Computed values

[r²SCAN] monoclinic Sn3Pt2MgSr2 (space group Cm): states at Fermi level with spin-orbit coupling = 0.37 per eV per atom
[r2SCAN+rVV10] AlPS4 (space group I222): calculated band gap = 2.75 eV
[r²SCAN] orthorhombic GaIn2Pt2PdZr3 (space group Amm2), (010) slab, outermost layer ZrPdGa, subsurface In: work function = 4.10 eV
[HSE03] tetragonal Al3NiCoRu (space group P4mm), biaxially strained by +1% in the (110) plane: calculated band gap = 0.00 eV
[HSE] cubic Al3Pu (space group Pm-3m): density of states within about 0.4 eV of the Fermi level = 0.543 states/eV per atom, largest spin moment on one atom = 5.119 μB
[r²SCAN] orthorhombic Sc4AsTe3 (space group Cmmm): states at Fermi level with spin-orbit coupling = 0.54 per eV per atom
[r2SCAN+U+rVV10] orthorhombic C3H7CoNO7 (space group P212121): nearest neighbours (H–O) = 1.00 Å, nearest neighbours (N–H) = 1.04 Å, nearest neighbours (H–C) = 1.10 Å, nearest neighbours (C–O) = 1.25 Å, nearest neighbours (Co–O) = 2.06 Å
[r²SCAN] rhombohedral Sc8AsP3Te4 (space group R-3m): bulk modulus = 82 GPa
[r²SCAN] Sc6Ga2C (space group Fm-3m): formation energy = -0.58 eV per atom
[r²SCAN] cubic K4O12Cl (space group Im-3): magnetic moment = 0.06 μB per atom
[r2SCAN+rVV10] K2PoCl8 (space group C2/m): nearest neighbours (Cl–Cl) = 2.06 Å, nearest neighbours (Po–Cl) = 2.61 Å, nearest neighbours (K–Cl) = 3.05 Å
[LAK] rhombohedral AlV3Zr2 (space group R-3m): density of states within about 0.4 eV of the Fermi level = 1.467 states/eV per atom
[GGA-PBEsol] monoclinic VNb2C2 (space group C2/m), (201) slab: surface energy = 2.53 J/m²
[HSE] monoclinic MgNa2Si5O12 (space group P2/c), V_Na, at (0, 0.05, 0.25) on a 2e lattice site (remark: further charges may be stable): transition level above valence band (0/-1) = 0.94 eV, transition level below conduction band (0/-1) = 6.07 eV
[r²SCAN] cubic ZnCu2Sc (space group Fm-3m): electrons per atom (filled shells, Sc 3d) = 2.2, band centre from the Fermi level (filled shells, Sc 3d) = -2.11 eV, electrons per atom (filled shells, Cu 3d) = 9.7, band centre from the Fermi level (filled shells, Cu 3d) = -3.29 eV, electrons per atom (filled shells, Zn 3d) = 10, band centre from the Fermi level (filled shells, Zn 3d) = -7.20 eV
[r²SCAN] Ga2Al3N5 (space group Imm2), at 10 GPa: lattice constant a = 3.083 Å, lattice constant b = 15.42 Å, lattice constant c = 4.350 Å, density = 4.665 g/cm³, mean distance to the nearest neighbour = 1.872 Å, shortest distance from N to its first shell of neighbours = 1.857 Å